We ran DFT (r2SCAN) on trigonal TiTaC in P-3m1 and found that its magnetic moment is 0.00 μB/formula unit. When trigonal K6OTe2 in P-3m1 is calculated with r²SCAN+rVV10, the magnetic moment is 0.00 μB/formula unit. When Rh4GaSi3 in R3 is calculated with DFT (r2SCAN), the magnetic moment is 0.00 μB/formula unit. When orthorhombic FrNdCdPo2Te in Cmcm is calculated with r²SCAN+rVV10 (remark: 4f moments left out), the magnetic moment is 0.00 μB/formula unit. We ran DFT (r2SCAN) on rhombohedral Mn2NI in R-3m and found that its magnetic moment is 0.00 μB/formula unit. When monoclinic Li2MnC2O6 in P2_1/c is calculated with DFT (r2SCAN), the magnetic moment is 0.00 μB/formula unit. When tetragonal Mg2NBr in P4/nmm is calculated with DFT (r2SCAN), the magnetic moment is 0.00 μB/formula unit. When C14 ScFe2 is calculated with BEEF-vdW, the magnetic moment is 3.1 μB/formula unit.